Calculations on CaMg2VO4 (calcium magnesium vanadium oxide) (space group Cmmm, No. 65) with r2SCAN-L (remark: not the ground state; doubtful: it includes the strain energy of another functional's geometry) yield a mixing enthalpy with respect to Cmmm Mg3VO4 and Cmmm Ca3VO4 of 72.80 meV/atom.